Computed values

Formula; Symmetry; System; Method; Result
Rb2LiCmBr6; Fm-3m; -; r²SCAN+rVV10; site moments (Cm) 6.71 μB
CdCl2 on MoS2; -; -; r²SCAN+rVV10; "binding energy 12.6 meV/Å²; spacing 3.36 Å; interface dipole -0.0670 eV"
Ba2NiSb2; Ibam; 121Sb Mössbauer spectrum; r²SCAN+rVV10; "isomer shift against InSb (Sb) 1.07 mm/s; quadrupole coupling (Sb) 3.30 mm/s; field gradient Vzz (Sb) -7.53 ×10²¹ V/m²; field gradient's asymmetry (Sb) 0.09"
CuFeAsO6; No. 15; -; r²SCAN+U shifted to the HSE06 gap; "refractive index at long wavelengths 2.78; electronic permittivity 7.70; refractive index at 589 nm 3.36; birefringence at long wavelengths 0.249; birefringence at 589 nm 0.504; onset of direct absorption at 1 per μm 2.17 eV"
ordered Hf0.75Ti0.25Ir3; No. 123; -; DFT-r2SCAN; mean interband ε2 from 800 to 2500 nm 34
calcium gallium silicide (Ca3Ga4Si2); No. 12; -; HISS; density of states within about 0.2 eV of the Fermi level 0.211 states/eV per atom
barium gallium tin hydride (BaGaSnH); No. 156; B substituting for Sn; r²SCAN with HSE06 band edges; "unpaired electrons (charge 0) 1; unpaired electrons (charge -1) 0.00"
TlGd(CO3)2; No. 15; -; DFT-HSE06; "calculated least direct gap 5.99 eV; calculated band gap with spin-orbit coupling 5.58 eV"
MgTe2O5; Pbcn; Cl on O's site, site 8d at 0.19 0.21 0.18; r²SCAN with HSE06 band edges; "zero phonon line (hole capture at charge -1) 1.76 eV; relaxation energy (hole capture at charge -1) 0.93 eV; mean phonon energy (hole capture at charge -1) 49 meV; lower bound on the Huang Rhys factor (hole capture at charge -1) 19.0; classical barrier to nonradiative capture (hole capture at charge -1) 0.19 eV; emission peak if radiative (hole capture at charge -1) 0.83 eV"
HfNi2As2; P-3m1; -; DFT-PBEsol; lowest optical phonon at the zone centre (negative if imaginary) 89.43 cm⁻¹
chromium palladium oxide (CrPd2O6); No. 12; two-dimensional structure, thickness of 2 layers; r²SCAN+rVV10; work function 7.70 eV
copper magnesium manganese oxide (Cu3MgMn4O12); No. 204; -; r²SCAN+U; "electrons per atom (filled shells, Cu 3d) 9.2; band centre from the valence band top (filled shells, Cu 3d) -3.44 eV; electrons per atom (filled shells, Mn 3d) 4.8; band centre from the valence band top (filled shells, Mn 3d) -4.49 eV; electrons per atom (filled shells, O 2p) 5.0; band centre from the valence band top (filled shells, O 2p) -3.47 eV"
calcium aluminum nitride (Ca3Al2N4); No. 19; -; DFT-r2SCAN; "hole mass (along a) 8.3 m_e; hole mass (along c) 14 m_e; hole mass (along b) 16 m_e"
TiV2O4; Imma; -; DFT-HSE06; "calculated smallest direct gap 1.921 eV; largest spin moment on one atom 2.314 μB"
AgZrNO; No. 123; external pressure of 10 GPa; HSEsol; calculated band gap 0.00 eV
LiNdOSe; No. 129; -; r²SCAN shifted to the HSE06 gap; "refractive index at 589 nm (across c) 2.37; refractive index at 589 nm (along c) 2.27"
Na2AuSn3 intermetallic; No. 194; -; DFT-r2SCAN; mean interband ε2 from 800 to 2500 nm 14
ordered Mg0.25Cd0.75Te; No. 121; -; DFT-r2SCAN; calculated smallest direct gap 1.622 eV
LaTa2O5N; P1; -; DFT-r2SCAN; formation energy -3.04 eV per atom
ordered PbZr0.8Ti0.2O3; No. 8; N substituting for O, 2a site (0.4, 0, 0.42), most favorable growth conditions for the defect; r²SCAN with HSE06 band edges; formation energy with Fermi level in mid gap 2.84 eV
strontium palladium oxide (SrPdO3); No. 182; -; r²SCAN+D3(BJ); "lowest optical phonon at the zone centre (negative if imaginary) 28.31 cm⁻¹; mean electronic relative permittivity 4.834; long-wavelength refractive index (mean over directions) 2.199; birefringence (extraordinary less ordinary index) 0.708"
kappa-AlF3; -; (310) facet, AlF3 termination above 2 F; DFT-r2SCAN; outer atoms move out from slab middle (Al) -0.65 Å
scandium titanium nitride (ScTi3N4); No. 65; -; DFT-r2SCAN; formation energy -2.00 eV per atom
vanadium tungsten germanide (V3W3Ge2); No. 155; -; DFT-r2SCAN; "unscreened plasma energy of free electrons 3.27 eV; lowest plasmon 22.13 eV; sunlight absorbed by an opaque piece 40 %; daylight through a 10 nm film 13 %; width of hyperbolic range 0.00 eV; mean interband ε2 from 800 to 2500 nm 43"